- Rb2LiNp2S6 [C2/m]: HSE06 calculated bandgap energy 0.99 eV